r2SCAN+DMFT at 600 K, paramagnetic gives Ni$_{3}$Cs$_{2}$F$_{8}$ in C2/m a max. local √⟨m_z²⟩ (DMFT) of 1.95 μB, a largest long-lived local moment along one axis in paramagnetic DMFT of 1.94 μB and a paramagnetic DFT+DMFT gap of 7.75 eV.